DFT results

Zn$_{2}$OS [I$\bar{4}$2d, No. 122] (-1.2% equibiaxial strain in (100)) was studied in AM05, where its computed minimum direct band gap equals 1.404 eV.

The (010) surface of MgBeSe$_{2}$ [Cm, No. 8] (film thickness 7.7 Å) was studied in r²SCAN+D3(BJ)-ATM, where its computed minimum direct band gap equals 3.700 eV.

The (11$\bar{2}$0) surface of CaAlSiH [P3m1, No. 156] (film thickness 8.2 Å) was studied in HSE12, where its computed minimum direct band gap equals 1.561 eV.

Within HSE06+D3, Ga$_{6}$TeSe$_{2}$S$_{3}$ [P3m1, No. 156] (uniaxially strained by +1.5% along [1$\bar{1}$00], zero transverse strain) is found to have a computed minimum direct band gap of 0.779 eV, a strain energy of 1.749 meV per atom and a uniaxial stress (+ tensile, − compressive) of 1.486 GPa.

C$_{10}$H$_{20}$N$_{6}$NiO$_{8}$S$_{2}$ [P$\bar{1}$, No. 2] (under 1 GPa) was studied in DSH, where its computed minimum direct band gap equals 7.106 eV.

Within B3LYP, LaPtSbO$_{6}$ [P312, No. 149] (-1.6% equibiaxial strain in (10$\bar{1}$0)) is found to have a computed minimum direct band gap of 4.606 eV.

A slab cut parallel to the (11$\bar{2}$0) plane of CaZrP$_{2}$ (~9 Å thick, indexed on the ordered crystal's axes, outermost Ca replaced by Cd) was studied in HSE12s+SOC, where its computed minimum direct band gap equals 0.327 eV.

SrPbTi$_{2}$O$_{6}$ [Pmm2, No. 25] was studied in HSE06, where its computed minimum direct band gap equals 3.569 eV.

Within DD-RSH-CAM, wurtzite AlP [P63mc] is found to have a computed minimum direct band gap of 3.252 eV. Experimentally, AlP (zincblende, F-43m) has a smallest direct gap of 3.58 eV (300 K).

Na$_{2}$CuCl$_{3}$ [I4/mmm, No. 139] was studied in HSE06, where its computed minimum direct band gap equals 3.866 eV.

The (110) surface of Ca$_{2}$Ti$_{3}$O$_{8}$ [C2/m, No. 12] (film thickness 5.2 Å) was studied in HSE06, where its computed minimum direct band gap equals 4.618 eV.

Within HSE06, BeCdZn2Se4 [R3m] is found to have a computed minimum direct band gap of 2.121 eV.